Computed values

With r²SCAN, we obtain for Bi2AmO4Br [P4/mmm] a ΔEf of -1.97 eV/atom.
With r²SCAN, we obtain for LiCaP [Pnma] a linear pressure coefficient of Eg of -62.5 meV/GPa, a theoretical hydrostatic deformation potential of the gap (dE_g/dlnV) of 3.02 eV, a theoretical direct-gap volume deformation potential aV of 3.02 eV and an incompressibility K of 48.4 GPa.